First-principles data

Compound  Symmetry  Method  Result
ordered K0.75Rb0.25F  #65  PET-MAD-S 1.6 (machine-learned potential)  unit cell volume 315.0 Å³; number of atoms in the cell 16
Ti3RuOs2  #164  LDA  unit cell volume 83.77 Å³; number of formula units Z 1
WRuN  R3m  PBEsol  unit cell volume (hexagonal axes) 102.9 Å³; number of formula units Z 3
BaGe2F6  #71  optB88-vdW  unit cell volume (Z = 2) 290.4 Å³
Pb3Hf2TiO9  #156  PBEsol  unit cell volume 201.5 Å³; number of formula units Z 1
HgS  #62  r²SCAN+rVV10  unit cell volume (Z = 4) 194.8 Å³
NbMo  #221  PBE  unit cell volume (2 atoms) 33.96 Å³
Ru3Se5F2  P21  r²SCAN+rVV10  unit cell volume (40 atoms) 679.2 Å³; volume per atom 16.98 Å³